Calculated properties

Within PET-OMat-S (machine-learned potential), RuNi3Ge2 (Pmc21) is found to have a volume of the unit cell of 151.0 Å³, a number of atoms in the cell of 12 and a volume per atom of 12.58 Å³. NbAs (I41md, no. 109) was studied in rev-vdW-DF2, where its unit cell volume equals 143.2 Å³ and its number of atoms in the cell equals 8. Hf2TaNb2N5 (Imm2) was studied in r2SCAN, where its unit-cell volume equals 221.0 Å³ and its number of atoms in the cell equals 20. Within r2SCAN+D3(BJ)+SOC, H2InCl5 (P1, no. 1) is found to have a unit cell volume of 191.9 Å³ and a number of atoms in the cell of 8. Ti4Nb4C5N3 (R-3m, no. 166) was studied in r2SCAN, where its conventional cell volume (hexagonal axes) equals 503.0 Å³ and its number of formula units Z equals 3. Sr2ZrSnS6 (P-3m1, no. 164) was studied in SevenNet-0 (machine-learned potential), where its cell volume V (10 atoms) equals 254.3 Å³. TiVO4 (Cmmm, no. 65) was studied in r2SCAN+U, where its volume of the unit cell (Z = 2) equals 121.6 Å³. Ru3Ir2Co2 (R-3m, no. 166) was studied in MACE-MPA-0 (machine-learned potential), where its unit-cell volume (hexagonal axes) equals 281.0 Å³, its number of formula units Z equals 3 and its volume per atom equals 13.38 Å³. Within PBE, TaVMn (Imma, no. 74) is found to have a volume of the conventional unit cell of 169.9 Å³ and a number of formula units Z of 4. Within PBE+D3(BJ), Ta3VSe8 (C2/m, no. 12) is found to have a volume of the unit cell of 505.0 Å³ and a number of formula units Z of 2. NbRh2Pd (P4/mmm, no. 123) was studied in PET-OMAD-S (machine-learned potential), where its unit cell volume equals 57.72 Å³ and its number of formula units Z equals 1. Sc3Pt4Al (P4/mmm, no. 123) was studied in r2SCAN, where its unit cell volume (8 atoms) equals 135.0 Å³ and its volume per atom equals 16.88 Å³. Within BEEF-vdW, Zr4TaC5 (I4/m) is found to have a unit cell volume (20 atoms) of 252.8 Å³ and a volume per atom of 12.64 Å³. Within r2SCAN, KAg3Au2 (Cmmm) is found to have a unit cell volume (12 atoms) of 257.6 Å³ and a volume per atom of 21.47 Å³. C45H27EuO6 (P1, no. 1) was studied in r2SCAN+rVV10, where its volume of the unit cell (Z = 1) equals 808.2 Å³. Within r2SCAN+U+rVV10, Cu5MnBr12 (C2/m) is found to have a conventional cell volume of 908.3 Å³, a number of atoms in the cell of 36 and a volume per atom of 25.23 Å³.